Calculated properties

| formula | space group | system | method | tensile surface stress averaged over directions [N/m] |
|---|---|---|---|---|
| Al₂Ni₆Tm₃ | Im-3m | (211) surface, a half-occupied layer of Al termination above Tm | r²SCAN | 0.7 |
| YPtAs | P63/mmc | (10-10) surface, ending in 0.5 Y (out of 2 Y) over Pt (out of PtAs), As (out of PtAs), 1.5 Y (out of 2 Y) and PtAs | r²SCAN | -0.7 |
| Heusler MnNi₂Sn | Fm-3m | (110) surface, MnNi2Sn termination above MnNi2Sn | r²SCAN | 2.8 |
| V | Im-3m | (211) surface, V termination above V | r²SCAN | 1.3 |